Calculated properties

orthorhombic zirconium tungsten nitride (Zr3WN6) (Iba2, No. 45) was studied in r²SCAN, where its unit cell volume equals 1014 Å³ and its number of atoms in the cell equals 80.

trigonal Zn6Te5O (P31m, No. 157) was studied in PBEsol, where its unit cell volume (12 atoms) equals 292.6 Å³.

rhombohedral lead mercury sulfide (PbHg6S7) (R3m, No. 160) was studied in PBE+D3, where its volume of the conventional unit cell (hexagonal axes) equals 1155 Å³, its number of atoms in the cell equals 42 and its volume per atom equals 27.51 Å³.

Within r2SCAN+D3(BJ), orthorhombic Ge2S2TeSe (Pmc21, No. 26) is found to have a cell volume (12 atoms) of 274.9 Å³.

RhNi2Te6 (P-31m) was studied in r²SCAN, where its unit cell volume equals 217.6 Å³, its number of formula units Z equals 1 and its volume per atom equals 24.18 Å³.

NaMgSb (Cmc21) was studied in r²SCAN, where its unit cell volume equals 388.7 Å³, its number of formula units Z equals 4 and its volume per atom equals 32.39 Å³.

tetragonal intermetallic NiAu3 (P4/mmm, No. 123) was studied in r²SCAN, where its conventional cell volume equals 63.16 Å³ and its number of atoms in the cell equals 4.

Within r2SCAN+rVV10, GaMoSbSe5 (P-3) is found to have a cell volume (Z = 8) of 1559 Å³.